Simulation summary

Compound, Symmetry, Method, Result
TiNi2Pt, P4/mmm, PET-OMat-S (machine-learned potential), unit-cell volume (Z = 1) 51.83 Å³
Hf2Zr3Ge5, R-3m, r2SCAN, unit cell volume (hexagonal axes) 606.9 Å³; number of formula units Z 3; volume per atom 20.23 Å³
HfRhNiSn, F-43m, r2SCAN, cell volume V 257.3 Å³; number of atoms in the cell 16
Sn4S7Se, Pm, PBE+D3(BJ), conventional cell volume 275.1 Å³; number of atoms in the cell 12
Y3BiTe2, C2/m, r2SCAN, conventional cell volume (24 atoms) 721.9 Å³
niobium disulphide (NbS2), P63/mmc, r2SCAN+D3(BJ), unit-cell volume 229.3 Å³; number of atoms in the cell 12
Sc2GaN3, Immm, r2SCAN, unit cell volume (Z = 2) 130.3 Å³
MgZnS2, R3m, LDA, cell volume (hexagonal axes) 241.1 Å³; number of formula units Z 3
Y2AsTe, R-3m, SCAN, "unit-cell volume (hexagonal axes, Z = 3) 322.1 Å³"
GeBiGaTe4, P2, LDA, unit cell volume (Z = 2) 431.9 Å³
lithium zinc nitride (LiZnN), F-43m, r2SCAN+rVV10, unit cell volume (12 atoms) 114.1 Å³; volume per atom 9.510 Å³
Ti2SnN, P63/mmc, MS-B86bl, volume of the conventional unit cell (Z = 2) 115.3 Å³
NaBeP, P4/nmm, PET-OMat-S (machine-learned potential), conventional cell volume 95.43 Å³; number of atoms in the cell 6; volume per atom 15.90 Å³
Al3InP4, P-43m, PBE, volume of the unit cell 177.0 Å³; number of formula units Z 1
InAgO, P4/mmm, PBEsol, unit-cell volume (3 atoms) 50.89 Å³; volume per atom 16.96 Å³
iridium trifluoride (IrF3), R-3c, PET-OMAD-S (machine-learned potential), "cell volume V (hexagonal axes, Z = 6) 289.8 Å³"